formula & space group & system & theory & remark & result \\
\hline
MgMo2CN2 & R-3m & - & r2SCAN & - & bulk modulus 291 GPa \\
intermetallic CaAu₁₀In & Pmmm, orthorhombic & - & r2SCAN & - & absorption of a small sphere in water (400 to 700 nm) 24 μm²/μm³; absorption of a small sphere in water (700 to 1350 nm) 4.8 μm²/μm³ \\
interface between crystalline Cr₃Be and a-ZrO₂, interfacial oxygen 2 nm⁻² & - & - & r2SCAN with HSE06 band edges & a learned potential made the glass; doubtful & hole barrier 3.794 eV \\
Cu2ZnSnTe2Se2 & Fmm2 & electrons & r2SCAN with spin–orbit coupling & The undoped crystal's own electrons and holes change the coefficient by 10 μV/K or more up to 10²⁰ per cm³ at 300 K, up to 10²⁰ at 600 K and up to 10²⁰ at 900 K, and the second set's often at heavier doping and lower temperature too. Those values, of which some even have their sign reversed, hang on the overlap, and on giving electrons and holes the same relaxation time. r2SCAN can close a real gap. HSE06 gives these bands a gap of 0.19 eV & Seebeck coefficient at 900 K (doping 1e+18 per cm³) 7 μV/K; Seebeck coefficient at 900 K (doping 1e+19 per cm³) 3 μV/K; Seebeck coefficient at 900 K (doping 1e+20 per cm³) -40 μV/K; Seebeck coefficient at 900 K (doping 1e+21 per cm³) -65 μV/K \\
Cu₂OF₂ & Fddd, orthorhombic & - & r2SCAN+U & - & Neel temperature 46 K; mean field temperature 79 K; Curie Weiss temperature -24 K; magnon bandwidth 52 meV; fastest magnon speed 20 km/s \\
intermetallic HfZn₂Al & P4/mmm, tetragonal & - & r2SCAN & - & states at the Fermi level 0.27 per eV per atom \\
Na₃Ni(CO₃)(PO₄) & P2₁/m, monoclinic & at 300 K & r2SCAN+U & - & cubic forces at classical thermal displacements percent of harmonic 15 \\
intermetallic Hf₂PtNi₃Al₂ & P3m1, trigonal & - & LAK & - & calculated band gap 0.00 eV \\